Calculated properties

compound  space group  functional  remark  result
HfTi36Si17N18  P-6m2  DFT (PBEsol)  -  unit-cell volume (72 atoms) 873.4 Å³
monoclinic Mg₂La₈Ag₄ZnCu  #10  DFT (PBEsol)  -  unit cell volume 424.7 Å³; number of atoms in the cell 16
cubic LaPtP  #198  r2SCAN meta-GGA  -  conventional cell volume 258.6 Å³; number of atoms in the cell 12; volume per atom 21.55 Å³
rhombohedral Ti₃Re₂₃Si₃  #160  r2SCAN meta-GGA  -  volume of the conventional unit cell (hexagonal axes) 1278 Å³; number of formula units Z 3; volume per atom 14.69 Å³
antifluorite Li2S  Fm-3m  PET-OMAD-S+D3(BJ) (machine-learned potential)  -  cell volume V (12 atoms) 169.9 Å³; volume per atom 14.16 Å³
CO2  P42/mnm  r2SCAN+D3(BJ)  doubtful: two programs disagree under rVV10  unit-cell volume 83.86 Å³; number of formula units Z 2
ReSi2  P6222  r2SCAN meta-GGA  -  unit cell volume 117.8 Å³; number of formula units Z 3
orthorhombic TlBa₇(O₂)₈  #42  PBE0  -  cell volume V 1622 Å³; number of atoms in the cell 96
cubic Mg₂₆TiO₂₇  #225  r2SCAN meta-GGA  -  cell volume 2022 Å³; number of formula units Z 4; volume per atom 9.360 Å³
tetragonal CsRb₂ZnCl₅  #140  r2SCAN+rVV10  -  unit cell volume (Z = 4) 1091 Å³
orthorhombic HfV₃CN₂  #44  r2SCAN meta-GGA  -  unit cell volume 150.3 Å³; number of formula units Z 2
trigonal In₂AlSbAs₂  #156  DFT (PBEsol)  -  conventional cell volume (Z = 1) 170.4 Å³
triclinic Cd₄MgZnS₆  #1  PET-OMat-S (machine-learned potential)  -  unit-cell volume (12 atoms) 294.4 Å³; volume per atom 24.53 Å³
orthorhombic ordered Sr₀.₂₅Ca₀.₇₅S  #65  vdW-DF-cx  -  unit cell volume (16 atoms) 377.6 Å³
3R-LaCuO₂  -  MACE-MPA-0 (machine-learned potential)  -  cell volume (hexagonal axes) 221.1 Å³; number of formula units Z 3
ScIrS3  Pnma  r2SCAN+rVV10  -  unit cell volume (Z = 4) 342.8 Å³; volume per atom 17.14 Å³
cubic Yb₂Pa₂O₇  #227  r2SCAN meta-GGA  -  unit cell volume 1275 Å³; number of atoms in the cell 88; volume per atom 14.49 Å³
monoclinic CuAg₃Sb₄S₈  #6  DFT (PBEsol)  -  unit-cell volume (16 atoms) 350.4 Å³
orthorhombic CdBe₃S₃Se  #25  r2SCAN+D3(BJ)  -  unit cell volume (Z = 1) 137.6 Å³
K2TeAt6  I4/m  HSE06 hybrid DFT  -  cell volume V (Z = 2) 840.0 Å³
Pr3Rh2Tl3  P-62m  r2SCAN meta-GGA  -  volume of the conventional unit cell 203.4 Å³; number of atoms in the cell 8
Sr4Au4AsPBi2  Imm2  PET-OMat-S (machine-learned potential)  -  cell volume 668.0 Å³; number of atoms in the cell 24; volume per atom 27.83 Å³
cubic Sr₂MnTiO₆  #221  r2SCAN+U  -  unit-cell volume (40 atoms) 458.4 Å³
trigonal Sn₆SiC  #156  HSE06 hybrid DFT  -  volume of the conventional unit cell (8 atoms) 224.6 Å³